Computed values

trigonal WSTe (No. 164) / rVV10 / lowest optical phonon at the zone centre (negative if imaginary) 19.36 cm⁻¹
tetragonal PbGeO$_4$ (No. 113) / r²SCAN / lowest optical phonon at the zone centre (negative if imaginary) 87.81 cm⁻¹
L12 TiAl3 (Pm-3m), +3% shear strain between [110] and [001] / PET-MAD-S 1.6 (machine-learned potential) / lowest optical phonon at the zone centre (negative if imaginary) 268.8 cm⁻¹
CdI2-type PdTe$_2$ / LDA / lowest optical phonon at the zone centre (negative if imaginary) 81.85 cm⁻¹